Computed values

zirconium tin oxide (ZrSn2O6) (space group R-3m, No. 166) | r²SCAN+rVV10 | unit cell volume (hexagonal axes) 321.8 Å³ | number of atoms in the cell 27
Ag7Cu3 (space group C2/m) | DFT-HSE06 | unit cell volume (20 atoms) 321.3 Å³
NaLi3I4 (space group Pmn21) | DFT-r2SCAN | volume of the unit cell 568.8 Å³ | number of formula units Z 2 | volume per atom 35.55 Å³
SnSi7 (space group P3m1) | PET-OMAD-S (machine-learned potential) | unit cell volume 172.7 Å³ | number of atoms in the cell 8 | volume per atom 21.58 Å³